DFT results

crystal  space group  functional  result
Ta4GeC2P  P-6m2  r2SCAN  average volume of tantalum atoms by Bader partitioning 12.4 Å3; average volume of germanium atoms by Bader partitioning 19.3 Å3; average volume of carbon atoms by Bader partitioning 11.6 Å3; average volume of phosphorus atoms by Bader partitioning 18.2 Å3
tetragonal ordered In<sub>3.75</sub>Ga<sub>0.25</sub>Sn  P4/mmm  r2SCAN  average volume of indium atoms by Bader partitioning 25.6 Å3; average volume of gallium atoms by Bader partitioning 22.7 Å3; average volume of tin atoms by Bader partitioning 28.7 Å3
monoclinic RhPdGe<sub>2</sub>  P2<sub>1</sub>/m  r2SCAN  average volume of rhodium atoms by Bader partitioning 16.6 Å3; average volume of palladium atoms by Bader partitioning 17.0 Å3; average volume of germanium atoms by Bader partitioning 14.4 Å3
hexagonal Co<sub>3</sub>Ir  P6<sub>3</sub>/mmc  r2SCAN  average volume of cobalt atoms by Bader partitioning 10.1 Å3; average volume of iridium atoms by Bader partitioning 16.8 Å3
α-Co<sub>2</sub>P<sub>2</sub>O<sub>7</sub>  -  r2SCAN+U  average volume of cobalt atoms by Bader partitioning 10.1 Å3; average volume of phosphorus atoms by Bader partitioning 2.7 Å3; average volume of oxygen atoms by Bader partitioning 13.7 Å3
Rb2C6O4Br2·2H2O  P21/c  r2SCAN+rVV10  average volume of rubidium atoms by Bader partitioning 25.5 Å3; average volume of hydrogen atoms by Bader partitioning 1.8 Å3; average volume of carbon atoms by Bader partitioning 8.1 Å3; average volume of oxygen atoms by Bader partitioning 17.1 Å3; average volume of bromine atoms by Bader partitioning 32.3 Å3
monoclinic AuCl<sub>3</sub>  P2<sub>1</sub>/c  r2SCAN+rVV10  average volume of gold atoms by Bader partitioning 19.9 Å3; average volume of chlorine atoms by Bader partitioning 27.6 Å3
FeNbS5  P21/m  r2SCAN+rVV10  average volume of iron atoms by Bader partitioning 9.7 Å3; average volume of niobium atoms by Bader partitioning 11.5 Å3; average volume of sulfur atoms by Bader partitioning 22.4 Å3
monoclinic ScZr<sub>4</sub>Rh  C2/m  r2SCAN  average volume of scandium atoms by Bader partitioning 12.6 Å3; average volume of zirconium atoms by Bader partitioning 21.3 Å3; average volume of rhodium atoms by Bader partitioning 29.1 Å3
tetragonal MgRuSi  P4/nmm  r2SCAN  average volume of magnesium atoms by Bader partitioning 6.7 Å3; average volume of ruthenium atoms by Bader partitioning 21.1 Å3; average volume of silicon atoms by Bader partitioning 22.2 Å3
monoclinic La<sub>3</sub>Al<sub>4</sub>Si<sub>2</sub>  C2/m  r2SCAN  average volume of lanthanum atoms by Bader partitioning 24.4 Å3; average volume of aluminum atoms by Bader partitioning 16.6 Å3; average volume of silicon atoms by Bader partitioning 33.0 Å3
tetragonal Ba<sub>2</sub>IrPtGe  P4/nmm  r2SCAN  average volume of barium atoms by Bader partitioning 29.0 Å3; average volume of iridium atoms by Bader partitioning 22.2 Å3; average volume of platinum atoms by Bader partitioning 39.0 Å3; average volume of germanium atoms by Bader partitioning 24.4 Å3
monoclinic MnSbO<sub>4</sub>  Cm  r2SCAN+U  average volume of manganese atoms by Bader partitioning 8.2 Å3; average volume of antimony atoms by Bader partitioning 9.1 Å3; average volume of oxygen atoms by Bader partitioning 14.2 Å3
orthorhombic SrSe<sub>3</sub>  Aea2  r2SCAN+rVV10  average volume of strontium atoms by Bader partitioning 19.7 Å3; average volume of selenium atoms by Bader partitioning 31.2 Å3
cubic Cs<sub>2</sub>LiLuCl<sub>6</sub>  Fm-3m  r2SCAN+rVV10  average volume of cesium atoms by Bader partitioning 35.5 Å3; average volume of lithium atoms by Bader partitioning 3.8 Å3; average volume of lutetium atoms by Bader partitioning 13.0 Å3; average volume of chlorine atoms by Bader partitioning 31.0 Å3
cubic Fr<sub>2</sub>LiLuI<sub>6</sub>  Fm-3m  r2SCAN+rVV10  average volume of francium atoms by Bader partitioning 45.3 Å3; average volume of lithium atoms by Bader partitioning 4.2 Å3; average volume of lutetium atoms by Bader partitioning 15.1 Å3; average volume of iodine atoms by Bader partitioning 50.5 Å3
tetragonal Sr<sub>2</sub>BiH  P4/nmm  r2SCAN+rVV10  average volume of strontium atoms by Bader partitioning 20.9 Å3; average volume of bismuth atoms by Bader partitioning 57.8 Å3; average volume of hydrogen atoms by Bader partitioning 11.5 Å3
hexagonal ZrPdGa  P-6m2  r2SCAN  average volume of zirconium atoms by Bader partitioning 14.5 Å3; average volume of palladium atoms by Bader partitioning 20.5 Å3; average volume of gallium atoms by Bader partitioning 17.1 Å3
monoclinic Mg<sub>3</sub>PdZn  C2/m  r2SCAN  average volume of magnesium atoms by Bader partitioning 7.0 Å3; average volume of palladium atoms by Bader partitioning 36.5 Å3; average volume of zinc atoms by Bader partitioning 30.0 Å3
orthorhombic TbRhGe  Pnma  r2SCAN  average volume of terbium atoms by Bader partitioning 16.6 Å3; average volume of rhodium atoms by Bader partitioning 20.9 Å3; average volume of germanium atoms by Bader partitioning 18.8 Å3
MnPd7Sb2Te2  I4/mmm  r2SCAN  average volume of manganese atoms by Bader partitioning 11.2 Å3; average volume of palladium atoms by Bader partitioning 18.0 Å3; average volume of antimony atoms by Bader partitioning 24.9 Å3; average volume of tellurium atoms by Bader partitioning 27.2 Å3
triclinic C<sub>8</sub>H<sub>14</sub>N<sub>4</sub>O<sub>6</sub>P<sub>2</sub>  P-1  r2SCAN+rVV10  average volume of carbon atoms by Bader partitioning 10.3 Å3; average volume of hydrogen atoms by Bader partitioning 4.4 Å3; average volume of phosphorus atoms by Bader partitioning 3.4 Å3; average volume of oxygen atoms by Bader partitioning 17.7 Å3; average volume of nitrogen atoms by Bader partitioning 12.3 Å3
orthorhombic Cu<sub>5</sub>AlSi<sub>2</sub>  Pbam  r2SCAN  average volume of copper atoms by Bader partitioning 12.0 Å3; average volume of aluminum atoms by Bader partitioning 6.3 Å3; average volume of silicon atoms by Bader partitioning 15.5 Å3
SrCuF4  I41/a  r2SCAN+U  average volume of strontium atoms by Bader partitioning 15.9 Å3; average volume of copper atoms by Bader partitioning 11.8 Å3; average volume of fluorine atoms by Bader partitioning 14.7 Å3